Simulation summary

crystal	space group	theory	remark	result
LaHf2Ni9	No. 166	r2SCAN meta-GGA	-	unit cell volume (hexagonal axes) 488.9 Å³; number of atoms in the cell 36
EuAu3Ge	No. 129	PBE+U	-	volume of the unit cell 225.9 Å³; number of formula units Z 2; volume per atom 22.59 Å³
Dy2Mn3Si5	P4/mnc	r2SCAN meta-GGA	-	cell volume (40 atoms) 618.0 Å³
Hf4Cr	I4/m	MACE-MPA-0 (machine-learned potential)	-	unit cell volume (Z = 2) 201.4 Å³
AgCu2Sb	No. 216	PET-MAD-S 1.6 (machine-learned potential)	-	unit-cell volume 266.2 Å³; number of atoms in the cell 16
MgZn3O4	No. 186	r2SCAN meta-GGA	-	volume of the unit cell 189.0 Å³; number of atoms in the cell 16; volume per atom 11.81 Å³
LiMg2MnO4	No. 74	r2SCAN+U	-	cell volume V (Z = 4) 287.7 Å³
InGaNAs	No. 160	PET-OMat-S (machine-learned potential)	-	cell volume (hexagonal axes) 235.9 Å³; number of atoms in the cell 12
Lu2W3O12	No. 15	r2SCANh	-	volume of the conventional unit cell 879.2 Å³; number of atoms in the cell 68
CoIrAg	I4mm	DFT-LDA	doubtful	volume of the conventional unit cell (Z = 2) 79.93 Å³
TlCrO4	Pnma	r2SCAN meta-GGA	-	cell volume V 738.2 Å³; number of formula units Z 8
La2AgSn3	No. 69	r2SCAN meta-GGA	-	unit cell volume (Z = 8) 1368 Å³